- BaCaPd4Sn2 in P-6m2: r2SCAN theoretical band gap 0.00 eV
- Sc2FeGeSi in C2/m: r2SCAN theoretical band gap 0.00 eV
- C7H6N4NiS2 in P21/c: HSE06 theoretical band gap 3.20 eV
- Co2La2P4Pd in P-4m2, #115: HSE06 theoretical band gap 0.00 eV